sphalerite zinc telluride
functional: PET-OMAD-S+D3(BJ) (machine-learned potential)
unit cell volume (Z = 4): 215.8 Å³
volume per atom: 26.98 Å³

GeS2 [Fdd2]
functional: r2SCAN
unit cell volume: 2014 Å³
number of atoms in the cell: 72